Simulation summary

GaCoF5 (C2/c) / r2SCAN+U shifted to the HSE06 gap / refractive index at 589 nm at 11° to the c axis: 1.49 / refractive index nb at 589 nm: 1.50 / refractive index at 589 nm in a direction 36° from the a axis: 1.51
HgMgS2 (Pmc2_1) / r2SCAN meta-GGA / avg. Bader vol. (Mg): 6.4 Å³ / avg. Bader vol. (Hg): 25.1 Å³ / avg. Bader vol. (S): 32.8 Å³
RhMn3 (Pm-3m), +2.25% equibiaxial strain in (001) / optB88-vdW / atomic volume: 11.8 Å^3/atom
MnNbLaGe2 (I-4m2) / r2SCAN meta-GGA / germanium electric field gradient (Vzz): -8.84 ×10²¹ V/m² / electric field gradient asymmetry η at the germanium nucleus: 0.93 / magnitude of e²qQ/h at the Ge site: 41.9 MHz / frequency of the uppermost Ge NQR line: 6.47 MHz
Zr3Sn (Pm-3m) / r2SCAN meta-GGA / 450 nm reflectance: 56 % / 550 nm reflectance: 48 % / 633 nm reflectance: 49 % / 650 nm reflectance: 52 %
GaPdTi6N2 (Fm-3m) / r2SCAN meta-GGA / interband imaginary permittivity ε″ at 0.5 eV: 48 / interband imaginary permittivity ε″ at 0.75 eV: 35 / interband imaginary permittivity ε″ at 1 eV: 24 / interband imaginary permittivity ε″ at 1.25 eV: 21 / interband imaginary permittivity ε″ at 1.5 eV: 22 / interband imaginary permittivity ε″ at 2 eV: 27
Au2Ag (I4/mmm) / r2SCAN meta-GGA / total DOS at the Fermi energy calculated with SOC: 0.27 per eV per atom
AuAg2Pd3 (P2_1/m) / r2SCAN meta-GGA / 4d orbital population per Pd atom (occupied states): 9.4 / occupied Pd 4d band center relative to the Fermi level: -2.01 eV / 4d orbital population per Ag atom (occupied states): 9.8 / occupied Ag 4d band center relative to the Fermi level: -4.24 eV / 5d orbital population per Au atom (occupied states): 9.7 / occupied Au 5d band center relative to the Fermi level: -3.99 eV
matlockite-type CaHBr(001)/tetragonal CuGaSe2(101) junction, coincidence cell 2 / r2SCAN+rVV10 / interfacial work of separation: 0.163 J/m2 / minimum interfacial distance: 3.42 Å / interface dipole: -0.0470 eV
Sn2Ca6NF (Fm-3m) / r2SCAN meta-GGA / atomic volume: 23.4 Å^3/atom
C54 TiSi2 (Fddd) / r2SCAN meta-GGA / L* value: 75 / color coordinate a*: -1 / CIE 1976 b* coordinate: 3 / metric chroma C*ab: 4
Ni–Al–Nb–W glass (59 at.% Ni, 22 at.% Al, 12 at.% Nb and 7 at.% W) / r2SCAN meta-GGA (remark: a learned potential made the glass; some cells are partly ordered; this method failed its lab check) / κ_tot at 100 K: 2.06 W m-1 K-1 / κ_tot at 150 K: 2.94 W m-1 K-1 / κ_tot at 200 K: 3.75 W m-1 K-1 / κ_tot at 250 K: 4.54 W m-1 K-1 / κ_tot at 400 K: 6.85 W m-1 K-1 / κ_tot at 500 K: 8.39 W m-1 K-1
Sr(SCN)2 (C2/c), holes / HSE06+SOC / Seebeck coefficient S at T = 300 K and doping concentration 1e+18 cm⁻³: 663 μV K⁻¹ / Seebeck coefficient S at T = 300 K and doping concentration 1e+19 cm⁻³: 465 μV K⁻¹ / Seebeck coefficient S at T = 300 K and doping concentration 1e+20 cm⁻³: 268 μV K⁻¹ / Seebeck coefficient S at T = 300 K and doping concentration 1e+21 cm⁻³: 89 μV K⁻¹
Co2AlSi (P4/mmm) / r2SCAN meta-GGA / ΔEf: -0.52 eV atom⁻¹
wurtzite-stannite HgCu2GeS4, Ho_Hg center, at the allowed chemical potentials that minimize its formation energy / r2SCAN with HSE06 band edges / formation energy (EF = Eg/2): 1.10 eV
CaB2F8 (C2/c) / r2SCAN shifted to the HSE06 gap / refractive index nb at 589 nm: 1.29 / real part of the refractive index for E ∥ a at 589 nm: 1.30 / refractive index n for 589 nm light polarised normal to (001): 1.30; vs measured: CaB2F8 (Pbca): refractive index = 1.36 (single crystal, at 589 nm, middle principal value)
Sn7Sc4Sb4S24 (C2/m) / HSE06+D3 / theoretical lowest direct bandgap: 0.96 eV / theoretical E_gap with SO coupling: 0.88 eV / D_calc: 3.93 g/cc / energy relative to competing phases: 74 meV atom⁻¹
PtZr4 (I4/m) / r2SCAN meta-GGA / total DOS at the Fermi energy calculated with SOC: 0.87 per eV per atom / cohesive energy Ec including the spin-orbit interaction: 5.93 eV atom⁻¹
NaH(001) slab (Fm-3m), 11.9-Å-thick slab / DFT (PBEsol) / E_vac − E_CBM: 0.86 eV
MoGe2 (Pnma) / vdW-DF-cx / ΔEf: -0.23 eV atom⁻¹
CuRh2Y3 (P4/mmm) / r2SCAN meta-GGA / unscreened plasma frequency: 4.71 eV / root-mean-square Fermi velocity: 5.23 ×10⁵ m/s / figure of merit ρ0λ: 12.6 ×10⁻¹⁶ Ω m² / lowest free-carrier plasma energy: 4.64 eV / maximum plasma frequency: 4.75 eV / ρλ along the most favorable axis: 11.6 ×10⁻¹⁶ Ω m²
antifluorite Li2Te (Fm-3m) / r2SCAN+D3(BJ) / frequency of the lowest Γ-point optical mode (negative values denote imaginary frequencies): 266.9 cm-1 / relative permittivity εr (electronic contribution, averaged over directions): 4.604 / mean long-wavelength refractive index: 2.146 / optical anisotropy Δn (ne − no): 0.000
Zr4C2SbSe (P-6m2) / r2SCAN meta-GGA / theoretical band gap: 0.00 eV
Au (R-3) / r2SCAN+rVV10 / shear modulus G: 12 GPa / Young's modulus: 36 GPa; vs measured: Au (fcc, Fm-3m): shear modulus = 28.5 GPa, Young's modulus = 80 GPa (293 K)
bazirite (ZrBaSi3O9), positive charge carriers (holes) / HSE06+SOC / Seebeck coefficient S at T = 900 K and doping concentration 1e+18 cm⁻³: 795 μV K⁻¹ / Seebeck coefficient S at T = 900 K and doping concentration 1e+19 cm⁻³: 596 μV K⁻¹ / Seebeck coefficient S at T = 900 K and doping concentration 1e+20 cm⁻³: 398 μV K⁻¹ / Seebeck coefficient S at T = 900 K and doping concentration 1e+21 cm⁻³: 199 μV K⁻¹
MnVAs (P4/nmm) / r2SCAN meta-GGA / L* value: 75 / color coordinate a*: 2 / CIE 1976 b* coordinate: 3 / metric chroma C*ab: 3
Al4CdPd5 (P4/mmm) / r2SCAN meta-GGA / cadmium electric field gradient (Vzz): -3.87 ×10²¹ V/m² / electric field gradient asymmetry η at the cadmium nucleus: 0.00
Mn4HTe2Br3 (P222_1) / r2SCAN+rVV10 / atomic volume: 25.9 Å^3/atom
AuSr3LiO6 (R-3c) / r2SCAN meta-GGA / 5d orbital population per Au atom (occupied states): 8.1 / DOS-weighted average of E − E_VBM over occupied Au 5d states: -5.40 eV / 2p orbital population per O atom (occupied states): 5.1 / DOS-weighted average of E − E_VBM over occupied O 2p states: -1.55 eV
BaSb2F12 (P-1), F vacancy, site 2i at 0.46 0.78 0.09 / r2SCAN+rVV10 with HSE06 band edges (remark: further charges may be stable) / trap level Et − Ev (+1/0): 4.91 eV / trap depth Ec − Et (+1/0): 2.48 eV / trap level Et − Ev (0/-1): 5.50 eV / trap depth Ec − Et (0/-1): 1.89 eV
AuKO2(100) slab (Cmcm), 10.8-Å-thick slab / DFT (PBEsol) / E_vac − E_CBM: 2.96 eV
RuSiON5H12F7 (Pc) / r2SCAN+rVV10 / energy above the convex hull: 44 meV atom⁻¹ / E_coh: 4.04 eV atom⁻¹ / D_calc: 2.54 g/cc